Calculated properties

KPrCr2O8 in P-3m1 / HSE06 (remark: 4f levels left out) / calculated band gap 4.10 eV
Al4BP5 in I-4m2 / PBEsol / bulk modulus B 96 GPa
UCl3F in C2/m / r2SCAN+rVV10 / me* along b 4.7 m₀ / electron effective mass along [001] 9.1 m₀
RbIn2UBr8 in P2/m / r2SCAN+rVV10 / U-site μ_spin magnitude (incl. SOC) 1.86 μ_B
trirutile Li2GeF6, S_{F}, site 8j at 0.31 0.31 0.35, in the growth that favours it most / r2SCAN with HSE06 band edges (remark: further charges may be stable) / defect formation energy of the +3 charge state for EF at the valence band edge -5.72 eV / defect formation energy of the +2 charge state for EF at the valence band edge -3.60 eV / defect formation energy of the +1 charge state for EF at the valence band edge -0.49 eV / defect formation energy of the 0 charge state for EF at the valence band edge 2.88 eV / defect formation energy of the -1 charge state for EF at the valence band edge 8.50 eV
Ga2O3 in Pbcn, interstitial O / DD-RSH-CAM / E(2+/0) - E_VBM 2.04 eV / E_CBM - E(2+/0) 3.41 eV / E(0/2-) - E_VBM 4.35 eV / E_CBM - E(0/2-) 1.10 eV
La3Ag2Zn2 in Immm / r2SCAN / Bader volume averaged over La sites 26.4 Å3 / Bader volume averaged over Ag sites 29.3 Å3 / Bader volume averaged over Zn sites 21.7 Å3
amorphous HfO2-Ta2O5-SiO2 (30.3 mol% SiO2 and 21.2 mol% Ta2O5, balance HfO2) / r2SCAN+rVV10 (remark: a learned potential made the glass) / average Born dynamical charge of hafnium 4.95 e / average Born dynamical charge of oxygen -2.26 e / average Born dynamical charge of silicon 3.70 e / average Born dynamical charge of tantalum 5.71 e